First-principles data

Al1 Ga1 In2 S6 (No. 15) by r2SCAN meta-GGA => unit-cell volume 923.5 Å³, number of formula units Z 4, volume per atom 23.09 Å³